DFT results

Ge3PdSc4 (Pmm2) | r²SCAN | modulus of rigidity 47.3 GPa | Young's modulus E 122 GPa | Poisson coefficient 0.29 | volumetric mass density 5.45 g/cm3 | bulk modulus B 98.8 GPa | universal anisotropy index A^U 1.0
Ge3Sn (P-4m2), Si in dilute solid solution | r²SCAN (remark: it replaces Sn; with a chemical potential of 0.0 eV for the replaced atom) | E_sol relative to the pure solute element -0.04 eV
SrBiCuSe3 (P21/m) | r2SCAN + SOC | spin-orbit-induced spin splitting in the valence band 0.00 meV | linear spin-splitting coefficient for holes 0.00 eV Å | conduction band spin-splitting energy 0.00 meV | k-linear conduction-band spin-splitting coefficient 0.00 eV Å
CsRbEu2Sb2 (P4mm) | r2SCAN+rVV10 shifted to the HSE06 gap | real part of the refractive index at 589 nm with the electric field perpendicular to c 2.26 | refractive index at 589 nm for light polarized along c 2.42
Au2BaGaGe (P4/nmm) | r²SCAN | D(E_F) with spin-orbit interaction 0.44 per eV per atom
La2NiRh (Amm2) | r²SCAN | interband imaginary permittivity ε″ at 0.5 eV 30 | interband imaginary permittivity ε″ at 0.75 eV 26 | interband imaginary permittivity ε″ at 1 eV 30 | interband imaginary permittivity ε″ at 1.25 eV 26 | interband imaginary permittivity ε″ at 1.5 eV 28 | interband imaginary permittivity ε″ at 2 eV 27
half-Heusler RuSbTa, T = 300 K | r²SCAN | median free path of the heat carriers 55 nm | median v_g (heat carriers) 2.5 km s⁻¹ | median τ of heat-carrying phonons 20 ps
Ba3SiI2 (Fddd) | r2SCAN+rVV10 | V_zz(Si) 0.49 ×10²¹ V/m² | EFG asymmetry (Si) 0.10
GeKPuS3 (P21/m) | r2SCAN+rVV10 | valence-band effective DOS at room temperature 7.9e+20 cm^-3 | energy separation to the next valence band of the same spin 0.00 eV | ΔE to VB top of opposite spin 0.74 eV
Mg4TiN4 (P-1), holes | HSE06 + SOC | thermopower at room temperature for a doping level of 1e+18 cm⁻³ 717 μV/K | thermopower at room temperature for a doping level of 1e+19 cm⁻³ 518 μV/K | thermopower at room temperature for a doping level of 1e+20 cm⁻³ 322 μV/K | thermopower at room temperature for a doping level of 1e+21 cm⁻³ 136 μV/K
Al2O7Sn2 (Fd-3m) | HSE | calculated band gap 1.9 eV
B33 AlZr | r²SCAN | % change in a per 1% change in cell volume 0.42 | axial strain ε_b (%) at a volume strain of 1% 0.30 | percent c-axis strain at 1% volumetric strain 0.28
α-beryllium monoxide, complex of a Li-on-Be substitution and a B-on-Be substitution (LiBe–BBe) | HSE (remark: some electrons of B_Be–Li_Be(-4) may be the host's own; B_Be–Li_Be(-4) may not be converged) | metastable (3-/4-) charge transition level above the VBM 8.59 eV | metastable (3-/4-) charge transition level below the CBM 0.99 eV
BeZnGe2As4 (I-4) | r²SCAN | average second-order on-site IFC of Be atoms 117 N/m | average second-order on-site IFC of Zn atoms 120 N/m | average second-order on-site IFC of Ge atoms 193 N/m | average second-order on-site IFC of As atoms 178 N/m
N4TaZr4 (I4/m) | r²SCAN | ρ(300 K) for 8 nm × 8 nm wire from r2SCAN 55.3 μΩ-cm
CoSnS (P21/c) | r²SCAN | phonon free energy at 50 K 42 meV per atom | phonon free energy at 100 K 40 meV per atom | phonon free energy at 200 K 26 meV per atom | phonon free energy at 298 K 3 meV per atom | phonon free energy at 600 K -109 meV per atom | phonon free energy at 1000 K -316 meV per atom
non-crystalline indium tin zinc oxide (Sn/(In+Sn+Zn) = 0.35, Zn/(In+Sn+Zn) = 0.27) | r2SCAN+rVV10 (remark: a learned potential made the glass; this method failed its lab check; its conductivities tend to be low) | κ_AF at room temperature 0.805 W m⁻¹ K⁻¹ | heat diffusivity at room temperature 0.318 mm²/s
AgI4InRb2 (P2/m) | SCAN+rVV10 | calculated band gap 2.4 eV
MgLa2Cu3Al4 (P-4m2), -1.2% biaxial strain in the (100) plane | r²SCAN | volume 20 Å3/atom
Pb2Ta (Fddd), +1% strain applied along the [010] axis | r²SCAN | volume 24 Å3/atom
C4H7NO6P2S2 (P-1) | r2SCAN+rVV10 | n(O 2p) per atom summed over filled states 5.0 | oxygen 2p band centre (filled states only, valence band top at zero) -3.60 eV | n(N 2p) per atom summed over filled states 3.5 | nitrogen 2p band centre (filled states only, valence band top at zero) -6.82 eV | n(S 3p) per atom summed over filled states 3.7 | sulfur 3p band centre (filled states only, valence band top at zero) -3.59 eV
CCoTi (P-62m) | r²SCAN | bulk elastic modulus 275 GPa
LiAsF6 (lithium hexafluoroarsenate(V)) (R-3), F vacancy (VF), Δμ at the growth limit of lowest defect ΔH_f | r2SCAN with HSE06 band edges | defect formation energy at the valence band maximum (q = +1) -3.14 eV | defect formation energy at the valence band maximum (q = 0) 1.56 eV | defect formation energy at the valence band maximum (q = -1) 7.34 eV
Pd15SnTe16 (P-3m1) | HSEsol | near-Fermi-level density of states (DOS, window half-width ≈ 0.4 eV) 0.439 states/eV per atom
LaS(100) on MgSiAs2(001) | r2SCAN+rVV10 (remark: this method failed a lab check: work of separation) | ideal work of separation 1.31 J m⁻²
a-ZrO2–largely disordered Sc3W interface | r2SCAN with HSE06 band edges (remark: a learned potential made the glass; doubtful) | hole barrier height 4.355 eV
Pt2Se6Ti (P-3m1), under an applied pressure of 6 GPa | r2SCAN+D3(BJ) | volume 19 Å3/atom
Pt(111)/C40-type TaSi2(11−21) | r2SCAN+rVV10 (remark: this method failed its lab check) | ideal work of separation 4.80 J m⁻² | min(W_sep, 2γ_metal) 4.20 J m⁻² | equilibrium wetting angle θ_eq 0 deg
O2ScTl (R-3m) | r2SCAN+rVV10 | formation enthalpy -2.5 eV/atom
Ge5Si11 (Cm), Ge vacancy (VGe), Wyckoff position 2a (0.87, 0, 0.06) | r2SCAN with HSE06 band edges | zero-phonon line for hole capture in charge state -1 0.57 eV | relaxation energy for hole capture in charge state -1 0.17 eV | average phonon energy for hole capture in charge state -1 22 meV | Huang–Rhys factor (lower bound) for hole capture in the -1 charge state 7.5 | classical NMP hole-capture barrier (initial charge state -1) 0.24 eV | photoluminescence peak energy for radiative recombination of a valence-band hole with the defect in charge state -1 0.40 eV
B4Nb3Re2Ti (Amm2) | r²SCAN | volume 12 Å3/atom
B2Gd3Ni7 (P63/mmc) | r²SCAN | modulus of rigidity 70 GPa | Young's modulus E 180 GPa